DFT results

Formula; Space group; Functional; Result
C16H18Cl2N2O10Pd; #2; r²SCAN+rVV10; cell volume V (49 atoms) 500.8 Å³
HoNaO2; #166; r²SCAN; cell volume V (hexagonal axes, 12 atoms) 163.6 Å³
SiGe; #194; GGA-PBE; "cell volume V (4 atoms) 73.95 Å³; volume per atom 18.49 Å³"
TiTaW2; Cmm2; GGA-PBEsol; "cell volume V (Z = 2) 129.7 Å³; volume per atom 16.21 Å³"